TaNi2Pd in Pmmn by EAM (force field) => unit cell volume (8 atoms) 107.3 Å³, volume per atom 13.41 Å³